Calculated properties

We ran optB88-vdW on GaCuPdIr in F-43m (under 5 GPa) and found that its lowest ω_opt(Γ) (< 0 if imaginary) is 145.6 cm^-1.

When SrIn2O4(100) with a ZrSiO4(100) overlayer is calculated with r2SCAN+rVV10 with HSE06 band edges, the valence band step from SrIn2O4 to ZrSiO4 is -0.63 eV and the conduction band step from SrIn2O4 to ZrSiO4 is 2.38 eV.

We ran r2SCAN+rVV10 on RhNbSb in F-43m and found that its average volume per atom is 19.6 Å³ per atom.

We ran r2SCAN on PdGdKO3 in C2/m and found that its principal component of the electric field gradient at the potassium site is -1.21 ×10²¹ V/m², its EFG asymmetry (K) is 0.28, its abs(CQ) for K is 1.77 MHz, its highest NQR transition frequency for K is 0.895 MHz, its principal component of the electric field gradient at the gadolinium site is -10.9 ×10²¹ V/m² and its EFG asymmetry (Gd) is 0.64.

When ordered Rb1.5Li1.5As in R-3m is calculated with r2SCAN+rVV10, the NN Li–As separation is 2.47 angstrom, the NN Rb–As separation is 3.45 angstrom and the smallest rubidium–rubidium separation d_min is 3.84 angstrom.

We ran r2SCAN on PdPt2Au9 in P4/mmm and found that its unscreened Drude plasma frequency ħω_p is 6.88 eV, its lowest-energy plasmon is 23.71 eV, its Q_LSP (−ε′/ε″) at 633 nm is 0.50, its total solar absorptance of an opaque surface is 34 %, its VLT (10 nm film) is 31 % and its spectral width of the indefinite-permittivity range is 0.00 eV.

When the (010) surface of CsAuS in Cmcm (8.4 Å film) is calculated with r2SCAN, the surface formation energy is 0.23 J m-2.

We ran r2SCAN on Zr2Gd2O5Se2 in I4/mmm and found that its average QTAIM atomic volume of Gd is 15.4 Å^3, its average QTAIM atomic volume of Zr is 11.1 Å^3, its average QTAIM atomic volume of O is 16.3 Å^3 and its average QTAIM atomic volume of Se is 27.9 Å^3.

When Ra3CoN3 in P63/m is calculated with r2SCAN, the magnitude of the Co spin magnetic moment with spin-orbit coupling is 1.80 μ_B and the magnitude of the N spin magnetic moment with spin-orbit coupling is 0.21 μ_B.

We ran r2SCAN on Cu4ZrHf2Si4 in Immm and found that its unscreened Drude plasma frequency ħω_p is 3.60 eV, its minimum unscreened plasma energy over polarizations is 3.34 eV, its lowest-energy plasmon is 17.92 eV, its total solar absorptance of an opaque surface is 49 %, its VLT (10 nm film) is 20 % and its spectral width of the indefinite-permittivity range is 0.00 eV.

We ran r2SCAN + SOC on electron carriers in SnAlCuSe4 in I-4 (remark: The undoped crystal's own electrons and holes change the coefficient by 10 μV/K or more up to 10¹⁸ per cm³ at 900 K, and the second set's often at heavier doping and lower temperature too. Those values hang on the gap, and on giving electrons and holes the same relaxation time. r2SCAN usually makes a gap too narrow. HSE06 gives these bands a gap of 1.52 eV) and found that its peak τ-scaled power factor σS²/τ at 300 K under the constraint abs(S) ≥ 100 μV K⁻¹ is 1.8 ×10¹⁰ W/(m K² s).

We ran r2SCAN on La3AuSnS7 in P63 (remark: signs depend on the cell's orientation) and found that its electronic contribution to the Pockels coefficient r33 is -0.13 pm/V, its electronic contribution to the Pockels coefficient r51 is 0.66 pm/V, its electronic contribution to the Pockels coefficient r41 is 0.00 pm/V and its electronic contribution to the Pockels coefficient r13 is 0.64 pm/V.

We ran r2SCAN+U+rVV10 on MnNa3Cs3Cl8 in R-3m and found that its E_above_hull is 77 meV per atom and its mass density is 2.94 g/cc.

When In5Bi3O12 in Ia-3d is calculated with r2SCAN, the average QTAIM atomic volume of Bi is 17.5 Å^3, the average QTAIM atomic volume of In is 13.7 Å^3 and the average QTAIM atomic volume of O is 14.1 Å^3.

When ordered Sn0.5Ge0.5 in P-3m1 (-0.8% isotropic strain within the (0001) plane) is calculated with GFN1-xTB (tight binding), the average volume per atom is 28.3 Å³ per atom.

We ran r2SCAN+rVV10 on RbMgAuS2 in Cmme and found that its E_f is -1.18 eV per atom.

We ran r2SCAN on Ga2NiTi3 in P4/mmm and found that its average QTAIM atomic volume of Ti is 11.3 Å^3, its average QTAIM atomic volume of Ni is 16.6 Å^3 and its average QTAIM atomic volume of Ga is 19.0 Å^3.

We ran r2SCAN on K2NaNbOF5 in I4mm and found that its average volume per atom is 15.4 Å³ per atom.

We ran r2SCAN on OsScO4 in P-421m and found that its maximum altermagnetic spin splitting is 0.45 eV, its average altermagnetic (AM) splitting of opposite-spin bands is 0.107 eV and its E(lowest non-altermagnetic order) − E(lowest altermagnetic order) is 1.7 meV per magnetic atom.

We ran r2SCAN on SnHgMgS4 in Imma and found that its principal component of the electric field gradient at the magnesium site is 0.57 ×10²¹ V/m², its EFG asymmetry (Mg) is 0.54, its abs(CQ) for Mg is 2.72 MHz, its highest NQR transition frequency for Mg is 0.778 MHz, its principal component of the electric field gradient at the tin site is -7.84 ×10²¹ V/m² and its EFG asymmetry (Sn) is 0.43.

When MgSr3O in Pm-3m is calculated with r2SCAN, the bulk modulus K is 34 GPa.

We ran r2SCAN on ordered Ta0.75Nb0.25Mo2 in Immm and found that its perceptual lightness L* is 79, its color coordinate a* is 3, its b* is -3 and its chroma C* is 4.

We ran r2SCAN on Ga3Ni12Ru in P4/mmm and found that its density of electronic states g(E) within roughly 0.4 eV on either side of the Fermi level is 0.731 states/eV per atom, its spin polarization ratio near the Fermi energy is -34.90 % and its largest local spin magnetic moment μ_spin is 1.571 μ_B.

We ran r2SCAN + SOC on CrZnMg2N4 in I-42m (remark: The undoped crystal's own electrons and holes change the coefficient by 10 μV/K or more up to 10¹⁹ per cm³ at 900 K, and the second set's often at heavier doping and lower temperature too. Those values hang on the gap, and on giving electrons and holes the same relaxation time. r2SCAN usually makes a gap too narrow. HSE06 gives these bands a gap of 1.91 eV) and found that its thermoelectric power of the undoped crystal at 600 K is -216 μV/K and its thermoelectric power of the undoped crystal at 900 K is -155 μV/K.

When Pm-3n V3Ge(110) on P63/mmc Os(0001) is calculated with r2SCAN+rVV10, the work of separation W_sep is 5.50 J m-2, the smallest cross-interface atomic separation is 2.27 angstrom and the contact potential difference Φ(V3Ge) − Φ(Os) is -1.67 eV.

We ran r2SCAN on Ti2GeN in P63/mmc and found that its absorption cross section per particle volume (C_abs/V) for a small sphere immersed in water, 400 to 700 nm is 16 μm²/μm³ and its absorption cross section per particle volume (C_abs/V) for a small sphere immersed in water, 700 to 1350 nm is 5.8 μm²/μm³.

When K3PS4 in Pnma is calculated with r2SCAN and r2SCAN+rVV10, the ε_inf is 3.45, the ε0 − ε∞ is 3.79, the refraction index is 1.86, the Δn is 0.024, the sub-bandgap reflectance is 0.090 and the electronic contribution to the polarizability is 22.6 Å³ per formula unit.

When Ni2LaPN in Cmcm is calculated with HSE06, the average volume per atom is 13.6 Å³ per atom.

When W3Ti on amorphous ZrO2 is calculated with r2SCAN (remark: a learned potential made the glass), the separated-electrode WF is 3.87 eV and the unrelaxed work of adhesion is 3.63 J m-2.

When Zr3GeO8(001) on top of cubic TaN(100) is calculated with r2SCAN+rVV10 (remark: an idealized interface; this method failed its lab check), the inverse interface capacitance with both electronic and lattice screening is 0.0 m²/F and the ΔEOT (relaxed ions) is 0.0 angstrom.

When mu-Fe7Mo6 is calculated with r2SCAN, the smallest iron–iron separation d_min is 2.38 angstrom, the smallest molybdenum–molybdenum separation d_min is 2.41 angstrom and the NN Mo–Fe separation is 2.66 angstrom.

When Mn2NiO8 in P-3 is calculated with r2SCAN+U+rVV10, the ratio of bulk modulus to shear modulus is 1.15, the longitudinal wave speed cL is 4.04 km s⁻¹, the transverse sound velocity is 2.56 km s⁻¹, the vm is 2.82 km s⁻¹, the θD is 356 K and the κL,min is 0.92 W/(m K).